Computed values

Q: What does r²SCAN give for tetragonal Zr₂CoAu₃ (P4mm)?
A: The mass per unit volume is 12.96 g/cc, the mean NN distance is 2.782 angstrom, the lattice parameter along the a axis is 3.513 angstrom, the c-axis lattice parameter is 8.643 angstrom and the ⟨d⟩ from the Co site to its 10 NNs is 2.826 angstrom.

Task: estimate the RPA@r²SCAN result for hexagonal CsIrTe₂ (P6₃/mmc).
Answer: formation energy -0.6 eV/atom

Task: estimate the r²SCAN+rVV10 result for Sr3Si2P4 (C2/c).
Answer: square root of the per-axis mean-square displacement (MSD) of Sr at 0 K 0.044 angstrom, square root of the per-axis mean-square displacement (MSD) of Si at 0 K 0.049 angstrom and square root of the per-axis mean-square displacement (MSD) of P at 0 K 0.051 angstrom

Task: estimate the r²SCAN+U result for monoclinic Zn₂Mn(PO₄)₂ (P2₁/c) (at 300 K).
Answer: size of cubic forces relative to harmonic forces in per cent for classical thermal motion 14, four-phonon share of heat-carrying phonon scattering in per cent 25 and percentage of lattice thermal conductivity from wave-like tunnelling 21

Task: estimate the HSE result for beta-WO₃ (Pbcn).
Answer: softest optical mode frequency at q = 0 (negative if unstable) 40.97 1/cm

Task: estimate the r²SCAN result for rhombohedral Sr₂RhNbO₆ (R3̄).
Answer: K_0 184 GPa

Task: estimate the r²SCAN result for BaCrS3 (P63/mmc).
Answer: largest magnetic moment from the spin density integrated over an atomic sphere 2.22 Bohr magnetons

Q: What does r²SCAN+U give for monoclinic MnAsO₄ (P2₁/c)?
A: The mean Bader effective charge Q_B of Mn is 1.91 e, the mean Bader effective charge Q_B of As is 2.87 e and the mean Bader effective charge Q_B of O is -1.19 e.

Q: What does GW (G0W0 from HSE06) give for zinc-blende CdS (F4̄3m) (start: HSE06)?
A: The calculated bandgap is 2.6 eV.
Measurements on CdS (F-43m) find a band gap of 2.42 eV (sphalerite, 298 K).

Q: What does HSE give for the (11-20) surface of BaSrO2 (P-6m2) (5.5 Å film)?
A: The surface ionisation energy is 3.0 eV.

Q: What does r²SCAN give for tetragonal ordered ZnTe₀.₅S₀.₅ (P4̄m2)?
A: The mean Bader effective charge Q_B of Zn is 0.79 e, the mean Bader effective charge Q_B of Te is -0.61 e and the mean Bader effective charge Q_B of S is -0.96 e.

Task: estimate the r²SCAN result for cubic K₂TaBr₆ (Fm3̄m) (+2.4% uniaxial strain along [110], other dimensions held).
Answer: density of states N(E) averaged over approximately E_F ± 0.2 eV 1.002 states/eV per atom, E_strained − E_unstrained 1.484 meV/atom and uniaxial tensile stress (negative in compression) 0.533 GPa

Q: What does HSE give for trigonal Fe₇Al₂ (P3̄m1)?
A: The softest optical mode frequency at q = 0 (negative if unstable) is 96.10 1/cm.

Task: estimate the r²SCAN+rVV10 result for the O-terminated PtCoO₂(0001) (delafossite type)–Cr(110) interface (remark: this method failed its lab check).
Answer: interfacial cleavage energy 4.76 J m-2, W_ad (capped at 2γ_metal) 4.76 J m-2 and Young–Dupré contact angle 59 degrees

Task: estimate the HSE result for triclinic MgLiCuGeSTe₃ (P1).
Answer: calculated direct band gap 1.550 eV and median photon energy of the optical transitions 5.366 eV

Task: estimate the r²SCAN result for WPd2Pt3 (P2/m).
Answer: worst-axis resistivity scaling figure of merit ρ_0 × λ 18.2 ×10⁻¹⁶ Ω m²

Task: estimate the r²SCAN result for cubic Sr₃Pd₆Ga₂ (Im3̄m).
Answer: Drude plasma energy ħΩ_p 3.21 eV, Fermi velocity v_F (rms) 4.37 ×10⁵ m/s and product of electrical resistivity ρ and carrier mean free path λ 21.8 ×10⁻¹⁶ Ω m²

Q: What does r²SCAN+rVV10 give for Fm-3m ErAs(100) on Pnma PtSi(011)?
A: The work of separation (WoS) is 1.32 J m-2, the minimum atom–atom distance between film and substrate is 2.37 angstrom and the Φ(ErAs) − Φ(PtSi) is -0.942 eV.

Q: What does r²SCAN give for Fr2Rb3AtO6 (C2/m)?
A: The n-type DOS effective mass is 0.57 m_0, the CB effective density of states at 300 K is 1.1e+19 cm^-3, the energy separation to the next conduction band is 2.75 eV, the effective mass of a hole (m*_h) is 8.7 m_0, the hole DOS mass m_dh is 15 m_0 and the VB effective density of states at 300 K is 1.5e+21 cm^-3.

Task: estimate the r²SCAN result for the (302) surface of Zr4Mn3Fe3Co2 (Amm2).
Answer: surface energy γ 2.2 J m-2

Q: What does r²SCAN give for tetragonal CuMg₂GaS₄ (I4̄2m) (at 600 K)?
A: The κ_ph ∥ a is 3.1 W m⁻¹ K⁻¹, the lattice thermal conductivity along the b axis is 3.1 W m⁻¹ K⁻¹ and the κ_L along c is 2.7 W m⁻¹ K⁻¹.

Q: What does r²SCAN with HSE06 band edges give for a lanthanum-on-strontium substitution (La(Sr)) in monoclinic Sr₂Bi₂O₂Se₃ (C2/m)?
A: The E_ZPL (hole capture, initial charge -1) is 1.38 eV, the lattice relaxation energy for hole capture by the -1 charge state is 0.88 eV, the mean phonon energy of the q → q + 1 hole-capture transition with q = -1 is 14 meV, the lower limit on the Huang–Rhys factor for hole capture by a center of charge -1 is 63.1 and the ΔE_b (classical, nonradiative hole capture, q = -1) is 0.07 eV.

Q: What does HSE06 + SOC give for LiNiH3 (Pm-3m)?
A: The Seebeck coefficient S (undoped, DOS scattering, 300 K) is -4 μV/K, the Seebeck coefficient S (undoped, DOS scattering, 600 K) is -5 μV/K and the Seebeck coefficient S (undoped, DOS scattering, 900 K) is -8 μV/K.

Q: What does r²SCAN give for BiAl(BO3)2 (C2)?
A: The high-frequency dielectric constant is 2.97, the ε_0 − ε_∞ is 3.91, the index of refraction (n) is 1.72, the linear birefringence is 0.146, the sub-bandgap reflectance is 0.071 and the electronic part of the polarisability (α_el) is 12.8 Å³ per formula unit.

Task: estimate the r²SCAN result for orthorhombic Mg₂PbN (Cmcm).
Answer: formation energy -0.5 eV/atom

Q: What does r²SCAN give for hexagonal La₃FeSiS₇ (P6₃)?
A: The principal component of the electric field gradient at the silicon site is -0.81 ×10²¹ V/m² and the quadrupole asymmetry parameter for silicon is 0.00.

Task: estimate the r²SCAN+rVV10 result for the Mössbauer signal from 237Np nuclei in monoclinic K₂NpS₃ (C2/m).
Answer: δ_IS (Np, rel. to NpAl₂) -3 mm/s

Task: estimate the r²SCAN result for hexagonal Pu(BF₄)₃ (P6₃/m).
Answer: n-type DOS effective mass 29 m_0, CB effective density of states at 300 K 3.8e+21 cm^-3, CB1–CB2 separation within the CBM spin channel 0.00 eV, spin splitting between the conduction band edges 1.68 eV, hole DOS mass m_dh 27 m_0 and VB effective density of states at 300 K 3.4e+21 cm^-3

Q: What does r²SCAN+U give for monoclinic RbCrV₂O₇ (P2/c)?
A: The Rb rms displacement from equilibrium along a, ⟨u_a²⟩^(1/2), at 298 K is 0.135 angstrom, the √⟨u_b²⟩ of Rb at 298 K is 0.116 angstrom, the u_rms of Rb along c at 298 K is 0.116 angstrom, the Cr rms displacement from equilibrium along a, ⟨u_a²⟩^(1/2), at 298 K is 0.080 angstrom, the √⟨u_b²⟩ of Cr at 298 K is 0.059 angstrom and the u_rms of Cr along c at 298 K is 0.060 angstrom.

Task: estimate the r²SCAN+rVV10 result for hexagonal ordered W₀.₅Mo₀.₅Te₂ (P6̄m2) (at 300 K).
Answer: v_median of heat carriers along the axis of smallest κ 1.2 km s⁻¹ and median lifetime of the phonons responsible for heat conduction along the hardest heat-flow direction 130 ps

Task: estimate the r²SCAN+U result for monoclinic K₂Mn(SO₄)F₃ (P2₁/c).
Answer: formation energy -2.4 eV/atom

Task: estimate the WC result for Hf3Fe2Ni (P4/mmm).
Answer: softest optical mode frequency at q = 0 (negative if unstable) 63.60 1/cm